First-principles data

| Formula | Space group | Case | Functional | Remark | Result |
|---|---|---|---|---|---|
| Fr2AcAgCl6 | Fm-3m | - | r2SCAN + SOC | - | valence spin splitting 0.00 meV; valence spin splitting coefficient α 0.00 eV Å; conduction spin splitting 0.00 meV; conduction spin splitting coefficient α 0.00 eV Å |
| monoclinic C4H12Cl2PtS2 | P21/c, #14 | at 1.5 GPa | vdW-DF-C09 | - | calculated smallest direct gap 2.556 eV |
| AuSi3 deposited on a-ZrO2 | - | - | r2SCAN with HSE06 band edges | a learned potential made the glass; doubtful | hole barrier 4.02 eV |
| L12 TiAl3 | Pm-3m | - | DFT-r2SCAN | - | highest phonon energy 46 meV |
| orthorhombic AuLaSe2 | Pnnm, #58 | (010) in-plane biaxial strain of -4.5% | DFT-r2SCAN | - | energy relative to the unstrained cell 13.08 meV/atom; mean in-plane stress, positive in tension -1.681 GPa |
| rhombohedral Al2B5N7 | R3m, #160 | - | PET-OMat-S (machine-learned potential) | - | shear modulus (Hill average) 215.9 GPa; Young's modulus (Hill average) 516.7 GPa; elastic constant C11 580.7 GPa; elastic constant C12 146.7 GPa; elastic constant C13 76.93 GPa; elastic constant C33 802.3 GPa |
| beta-tungsten disilicide | - | +2% biaxial strain in (10-10), no Poisson relaxation | PET-MAD-S 1.6+D3(BJ) (machine-learned potential) | - | energy relative to the unstrained cell 17.08 meV/atom; mean in-plane stress, positive in tension 10.02 GPa |
| orthorhombic CuTiGe | Pnma, #62 | (100)-oriented surface, terminated by Ti over Cu | DFT-r2SCAN | - | work function 3.04 eV |
| monoclinic Ru2Y5O12 | C2/m, #12 | - | DFT-r2SCAN | - | bulk over shear modulus 2.17; longitudinal sound speed 7.01 km/s; transverse sound speed 3.75 km/s; mean sound speed 4.19 km/s; Debye temperature 530 K; minimum lattice thermal conductivity 1.5 W/(m K) |
| monoclinic Ta2CuS6 | C2/m, #12 | - | r2SCAN+rVV10 | - | sizes of spin moments (with spin-orbit coupling, Cu) 0.17 μB |
| orthorhombic SnZnSr2O5 | Cmc21, #36 | - | DFT-r2SCAN | - | strongest infrared line 341 cm-1; strongest infrared line's intensity 837 km/mol; total infrared intensity 5336 km/mol; highest polar longitudinal frequency 606 cm-1 |
| Co2B | I4/mcm | - | DFT-r2SCAN | - | highest mode slope 3.3 cm-1/GPa; highest mode Gruneisen parameter 1.71; least Gruneisen parameter of modes from 50 cm-1 1.29; bulk modulus 277 GPa |
| triclinic TbNaSi2O6 | P-1, #2 | - | DFT-r2SCAN | - | elastic constant (C45) 13.4 GPa; elastic constant (C46) -7.6 GPa; elastic constant (C56) -7.7 GPa |
| GaP(110)/CuAlS2(110) heterojunction, coincidence cell 3 | - | - | r2SCAN+rVV10 with HSE06 band edges | this method missed its lab check | valence offset (film less substrate) 0.66 eV; conduction offset (film less substrate) -0.26 eV |
| hexagonal Al3NiPdPtZr3 | P-62m, #189 | - | TPSS | - | density of states within about 0.4 eV of the Fermi level 0.503 states/eV per atom |
| monoclinic GdSiBO5 | P21/c, #14 | - | DFT-r2SCAN | - | density 5.31 g/cm³; energy above competing phases -2 meV/atom; cohesive energy 6.84 eV/atom |